{"compound": "monoclinic Sr₂Mg₂Au₂Si₃Ge", "space_group": "C2", "method": "rev-vdW-DF2", "remark": "doubtful: it includes the strain energy of another functional's geometry", "formation energy [eV/atom]": -0.52}
{"compound": "trigonal BaSrAu₂As₂", "space_group": "P-3m1", "method": "r2SCAN+rVV10", "colour CIELAB (L*)": 72, "colour CIELAB (a*)": -2, "colour CIELAB (b*)": -2, "colour CIELAB (C*)": 3}
{"compound": "Mg2Hg4Se5S", "space_group": "Cm", "system": "-0.75% biaxial strain in the (100) plane", "method": "DFT-r2SCAN", "remark": "without LO-TO splitting", "highest zone-center phonon [cm-1]": 345}
{"compound": "hexagonal Y₃Zn₂Al₂Si₄", "space_group": "P6₃/mmc", "method": "DFT-r2SCAN", "density [g/cm³]": 4.33, "energy above competing phases [meV/atom]": 0, "cohesive energy [eV/atom]": 4.34, "states at Fermi level [per eV per atom]": 0.31}
{"compound": "a-Zr₀.₈Sm₀.₂O₁.₃₈N₀.₃₅/4H-SiC interface", "method": "dielectric-dependent PBE0", "remark": "a learned potential made the glass; 4f levels left out", "calculated insulator gap [eV]": 4.186}
{"compound": "monoclinic MnCrGeF₆", "space_group": "Cc", "method": "r2SCAN+U", "mean Bader charge (Mn) [e]": 1.65, "mean Bader charge (Cr) [e]": 1.57, "mean Bader charge (Ge) [e]": 1.55, "mean Bader charge (F) [e]": -0.79}
{"compound": "beta-lanthanum disulfide", "method": "DFT-r2SCAN", "electron Frohlich coupling": 1.11, "electron polaron binding [meV]": 36, "electron polaron mass [m_e]": 0.54, "mean longitudinal polar phonon [meV]": 32}
{"compound": "Fe2CoSi", "space_group": "P4mm", "method": "DFT-r2SCAN", "log moment slope with log volume": 0.71, "hydrostatic bulk modulus [GPa]": 212}
{"compound": "triclinic gold(I,III) chloride", "space_group": "P-1", "method": "r2SCAN+rVV10", "electron density of states mass [m_e]": 2.2, "effective density of conduction states at 300 K [per cm³]": 8.2e+19, "distance to the next conduction band [eV]": 0.03, "hole mass [m_e]": 2.2, "hole density of states mass [m_e]": 4.1, "effective density of valence states at 300 K [per cm³]": 2.1e+20}
{"compound": "C14H10O5", "space_group": "P-1", "method": "r2SCAN+rVV10", "energy above hull [meV/atom]": 205, "cohesive energy [eV/atom]": 5.37, "density [g/cm³]": 1.59}
{"compound": "a-HfO₂", "system": "interstitial carbon atom (Cᵢ), arithmetic mean over sites", "method": "DFT-HSE06", "remark": "this method failed its lab check; a learned potential made the glass", "transition level above valence band (-2/-4) [eV]": 4.08, "transition level below conduction band (-2/-4) [eV]": 1.54, "transition level above valence band (+2/-2) [eV]": 3.68, "transition level below conduction band (+2/-2) [eV]": 1.94, "transition level above valence band (+2/-4) [eV]": 3.81, "transition level below conduction band (+2/-4) [eV]": 1.81}
{"compound": "CaMgBi2", "space_group": "I4/mmm", "method": "r2SCAN+rVV10", "width of hyperbolic range [eV]": 1.20, "mean interband ε2 from 800 to 2500 nm": 4.9}